First-principles data

rhombohedral Mg₂BiN (0001) (R3̄m, #166) was studied in the study of adsorption in HSE06+D4 (starting from r2SCAN+rVV10's structures), where its adsorption energy of H by HSE06+D4 equals -0.44 eV.